Computed values

crystal & space group & system & functional & cutoff frequency for 50% of the phonon heat transport [1/cm] & cutoff frequency for 90% of the phonon heat transport [1/cm] \\
\hline
Ti3VN4 & Pm-3m & at 600 K & r²SCAN & 148 & 198 \\